| Compound | Space group | Functional | Remark | Magnetic moment [μB/formula unit] |
|---|---|---|---|---|
| HfTi2 | P6/mmm | r²SCAN | - | 0.00 |
| silver hexachloroplatinate(IV) | P-31m, no. 162 | r2SCAN+D4 | - | 0.00 |
| Cu2HfI6 | P1, no. 1 | r2SCAN+D4 | - | 0.00 |
| Ba3Ta4O12 | Im-3m, no. 229 | r²SCAN | - | 0.00 |
| V2NbMoTe8 | Pmm2, no. 25 | rVV10 | - | 1.74 |
| Mg4As2O9 | P-3c1, no. 165 | r²SCAN | - | 0.00 |
| Nb2Co8NiTa | P3m1, no. 156 | PBEsol | another spin order may be lower | 1.67 |
| Ba5(BO3)3Cl | C2221, no. 20 | PBE0 | - | 0.00 |